Q: What does r2SCAN give for Al11 Ga1 Mg17 (11-1) (space group Cm) (2 Mg termination above 2 Al, Mg, 2 Mg, Mg and GaAl2)?
A: The work function is 3.78 eV.

Q: What does r2SCAN give for Ag2 Ge2 Sr1 (112) (space group I4/mmm) (Ge termination above SrAg2)?
A: The work function is 4.00 eV.